DFT results

## alpha-germanium, indium–vacancy pair (In_Ge–Vac_Ge)
r2SCAN results
(1-/2-) charge transition level above the VBM: 0.28 eV
(2-/3-) charge transition level above the VBM: 0.46 eV

## wurtzite AlN (space group P63mc), Hf on Al's site next to Zr on Al's site
r2SCAN results
remark: at or just beyond a band edge in HSE06
(1-/2-) charge transition level above the VBM: 5.05 eV

## chalcopyrite-type zinc germanium diphosphide, germanium antisite on the zinc site (Ge_Zn)
r²SCAN with HSE06 band edges results
(2+/1+) charge transition level above the VBM: 1.09 eV
(2+/1+) charge transition level below the CBM: 0.80 eV
(1+/0) charge transition level above the VBM: 1.38 eV
(1+/0) charge transition level below the CBM: 0.51 eV

## tetragonal ordered ZnSe0.5S0.5 (space group No. 115), fluorine dopant on a selenium site (F_Se)
HSE06 results
(1+/1-) charge transition level above the VBM: 2.13 eV
(1+/1-) charge transition level below the CBM: 0.63 eV

## 2H-tungsten(IV) selenide (space group No. 194), tungsten vacancy defect (Vac_W)
HSE06 results
(0/1-) charge transition level above the VBM: 0.52 eV
(0/1-) charge transition level below the CBM: 1.00 eV
(1-/2-) charge transition level above the VBM: 1.07 eV
(1-/2-) charge transition level below the CBM: 0.45 eV

## rhombohedral ScLiCs2Cl6 (space group No. 166), native chlorine interstitial (Cl_i)
HSE06 results
(1+/1-) charge transition level above the VBM: 2.03 eV
(1+/1-) charge transition level below the CBM: 3.38 eV

## tetragonal AlHg2CuS4 (space group No. 82), copper antisite on the mercury site (Cu_Hg), 2b (0, 0, 0.5)
HSE06 results
remark: further charges may be stable
(0/1-) charge transition level above the VBM: 0.44 eV
(0/1-) charge transition level below the CBM: 0.89 eV

## tetragonal Hg2CuBS4 (space group No. 82), beryllium dopant on a boron site (Be_B)
r²SCAN with HSE06 band edges results
remark: further charges may be stable
(1+/1-) charge transition level above the VBM: 0.06 eV
(1+/1-) charge transition level below the CBM: 1.20 eV

## spodumene (AlLiSi2O6), nitrogen dopant on an oxygen site (N_O), crystallographic site 8f, atomic coordinates (0.11, 0.42, 0.14)
HSE06 results
(0/1-) charge transition level above the VBM: 2.70 eV
(0/1-) charge transition level below the CBM: 4.84 eV

## triclinic Ca2Se3O8 (space group No. 2), interstitial lithium (Li_i)
r²SCAN with HSE06 band edges results
remark: further charges may be stable
(1+/0) charge transition level above the VBM: 2.80 eV
(1+/0) charge transition level below the CBM: 2.12 eV

## tetragonal HgCuAgGeS4 (space group No. 82), vanadium dopant on a copper site
HSE06 results
remark: further charges may be stable
(2+/1+) charge transition level above the VBM: 0.64 eV
(2+/1+) charge transition level below the CBM: 0.40 eV

## Ba2SiSe4 (space group P21/m), La on Ba's site, site 2e at 0.21 0.25 0.04
r²SCAN+rVV10 with HSE06 band edges results
remark: further charges may be stable
(1+/1-) charge transition level above the VBM: 2.58 eV
(1+/1-) charge transition level below the CBM: 0.67 eV